With DFT (LDA), we obtain for Al2As3B4N3 (Amm2) a cell volume (Z = 2) of 341.1 Å³.

Calculations on Cl4CsK2Rb (P2/m) with DFT-HSE06 yield a cell volume V of 287.9 Å³ and a number of formula units Z of 1.

Calculations on LiCr2MoO6 (P1) with DFT-PBE yield a cell volume V (Z = 1) of 99.90 Å³.

With DFT-PBEsol, we obtain for HgS2Se3Zn4 (R3m) a volume of the conventional unit cell (hexagonal axes) of 669.8 Å³ and a number of formula units Z of 3.

Calculations on A15 Cr3Ge with DFT-PBEsol yield a unit cell volume of 92.80 Å³, a number of atoms in the cell of 8 and a volume per atom of 11.60 Å³.

Calculations on tetragonal BaTiO3 (P4mm) with MS2 yield a unit cell volume of 64.14 Å³ and a number of atoms in the cell of 5.

With PET-OMat-S (machine-learned potential), we obtain for V9W2 (C2/m) a unit-cell volume of 306.4 Å³, a number of atoms in the cell of 22 and a volume per atom of 13.93 Å³.

With DFT (LDA), we obtain for full-Heusler MnRu2Sn (remark: not the ground state) a volume of the conventional unit cell (Z = 4) of 226.3 Å³.

With r2SCANh, we obtain for CuCr2O4 (I41/amd) a volume of the unit cell (28 atoms) of 279.7 Å³.

With DFT-r2SCAN, we obtain for Ba2LuTaO6 (Fm-3m) a cell volume (40 atoms) of 589.5 Å³ and a volume per atom of 14.74 Å³.

Calculations on LaCuOS (P4/nmm) with MACE-MPA-0 (machine-learned potential) yield a volume of the conventional unit cell of 136.7 Å³ and a number of atoms in the cell of 8.

With DFT-PBEsol, we obtain for Y4Rh2Au (R-3m) a cell volume V (hexagonal axes) of 476.4 Å³ and a number of atoms in the cell of 21.

With PET-OMat-S (machine-learned potential), we obtain for SnSiGe2 (R3m) a volume of the conventional unit cell (hexagonal axes) of 309.8 Å³ and a number of atoms in the cell of 12.

With MACE-MPA-0 (machine-learned potential), we obtain for CGeSnTi (Pmm2) (remark: doubtful: it relaxed to a cell whose proportions differ from the given one's by over 8%) a volume of the conventional unit cell (4 atoms) of 78.30 Å³.

Calculations on Al5Mn2Sc (I4/mmm) with DFT-r2SCAN yield a cell volume (16 atoms) of 247.5 Å³ and a volume per atom of 15.47 Å³.

With DFT-r2SCAN, we obtain for Ge2KPd2 (I4/mmm) a unit cell volume (10 atoms) of 205.5 Å³.

With DFT-r2SCAN, we obtain for Cs3PdF5 (P4/mbm) a unit cell volume (18 atoms) of 411.7 Å³ and a volume per atom of 22.87 Å³.

With DFT-r2SCAN, we obtain for Au2Be2Pb (I4/mmm) a volume of the conventional unit cell (10 atoms) of 172.1 Å³.

Calculations on ordered Ge2.5Si0.5N4 (R-3m) with PET-OMat-S (machine-learned potential) yield a cell volume (hexagonal axes, 42 atoms) of 416.2 Å³.

With r2SCAN+rVV10, we obtain for Sr11Bi10 (Immm) a cell volume V of 3021 Å³ and a number of formula units Z of 4.

Calculations on Hf2GeSiO8 (Pmmm) with DFT-PBE yield a unit-cell volume (12 atoms) of 131.9 Å³.

Calculations on AgCo2Rh (P3m1) with DFT-PBEsol yield a conventional cell volume (Z = 1) of 51.96 Å³.

With DFT-PBE, we obtain for NiPd (R-3m) a unit cell volume (hexagonal axes) of 80.04 Å³ and a number of atoms in the cell of 6.

With MACE-MPA-0+D3(BJ) (machine-learned potential), we obtain for Cd4TeSSe2 (Cm) a unit cell volume (16 atoms) of 471.2 Å³.